DFT results

Br12CoLa7 (R-3, rhombohedral) by r2SCAN+rVV10 → electron effective mass mn* (density of states) 5.3 m0, effective density of states at the conduction band edge at 300 K 3.1e+20 cm⁻³, energy offset of the next same-spin conduction band 0.00 eV, hole effective mass 1.8 m0, mdh* 1.9 m0, NV (300 K) 6.6e+19 cm⁻³